Computed values

According to hybrid HSE06, Reuss's bound at 300 K, ilmenite-type ZnMnO<sub>3</sub> has a Reuss bound on the bulk modulus at 300 K calculated with the HSE06 hybrid functional of 174.2 GPa.